Simulation summary

MgNiF<sub>6</sub> (#148)
functional: r²SCAN+U
electron Frohlich coupling: 6.83
hole Frohlich coupling: 6.55
mean longitudinal polar phonon: 62 meV

NiMn<sub>2</sub>I<sub>6</sub> (#12)
functional: r²SCAN+U+rVV10
magnetisation: 0.32 T